DFT results

Crystal, Symmetry, Functional, −ΔE for reaction with Mg(s) [eV per Mg atom], Weight gain in the first step of magnesium uptake [%]
YNi2Si2, I4/mmm, DFT (r2SCAN), 0.00, 0.0